RuAl5 (P4/mmm)
functional: r²SCAN
cell volume (Z = 1): 91.41 Å³
volume per atom: 15.23 Å³

scandium(II) oxide (#176)
functional: r²SCAN
cell volume (12 atoms): 196.6 Å³

Y2GaAlN4 (#82)
functional: PET-OMat-S (machine-learned potential)
cell volume: 213.5 Å³
number of formula units Z: 2
volume per atom: 13.34 Å³

Ni8Al3C (#89)
functional: r²SCAN
cell volume: 133.3 Å³
number of atoms in the cell: 12
volume per atom: 11.11 Å³

bismuth pyrotitanate (#46)
functional: r²SCAN+rVV10
cell volume: 565.4 Å³
number of atoms in the cell: 44

La2Ag5PtAl4 (#65)
functional: HSE06
cell volume (Z = 2): 483.7 Å³

RuFe (Cmmm)
functional: LDA
cell volume (4 atoms): 49.10 Å³

GeSi3 (#115)
functional: GFN1-xTB (tight binding)
cell volume: 90.23 Å³
number of formula units Z: 1

Hf6NO (R-3)
functional: SevenNet-l3i5 (machine-learned potential)
cell volume (hexagonal axes, Z = 3): 417.3 Å³

NiIn5 (#123)
functional: WC
cell volume (6 atoms): 133.2 Å³
volume per atom: 22.20 Å³

RbCsS (F-43m)
functional: PBEsol
cell volume: 484.0 Å³
number of atoms in the cell: 12

PbSn2IF5 (#8)
functional: optB86b-vdW
cell volume (Z = 2): 359.8 Å³
volume per atom: 19.99 Å³

Ta2CrV2N5 (#156)
functional: CHGNet 0.3.0 (machine-learned potential)
cell volume (10 atoms): 95.52 Å³
volume per atom: 9.552 Å³

indium(II) sulfide (#140)
functional: r²SCAN
cell volume (Z = 8): 410.2 Å³

ordered HgMo0.5W0.5O4 (#5)
functional: r²SCAN+D3(BJ)
cell volume (24 atoms): 324.2 Å³

Zr2TiMoZn2 (Cmmm)
functional: r²SCAN
cell volume: 209.9 Å³
number of atoms in the cell: 12

Cs2Cd3Pb (#51)
functional: r²SCAN
cell volume (Z = 2): 453.8 Å³
volume per atom: 37.82 Å³

Cu5Sn2 (P4/mmm)
functional: r²SCAN
cell volume: 108.7 Å³
number of formula units Z: 1
volume per atom: 15.52 Å³

Zr2Ta6Rh (#71)
functional: HSE06
cell volume (Z = 2): 330.0 Å³
volume per atom: 18.33 Å³

zinc blende indium monoantimonide
functional: LDA
cell volume: 271.9 Å³
number of formula units Z: 4
volume per atom: 33.99 Å³

NaMo3Tc3Te3Se5 (#146)
functional: r²SCAN+rVV10
cell volume (hexagonal axes, 45 atoms): 1000 Å³

Li2NiO2 (#166)
functional: r²SCAN
cell volume (hexagonal axes): 154.4 Å³
number of atoms in the cell: 15

Sc2W5Be4C9 (R-3m)
functional: r²SCAN
cell volume (hexagonal axes): 576.0 Å³
number of formula units Z: 3

thallous fluoride (#59)
functional: PBEsol
remark: doubtful: it relaxed to a cell whose proportions differ from the given one's by over 8%
cell volume: 89.65 Å³
number of atoms in the cell: 4
volume per atom: 22.41 Å³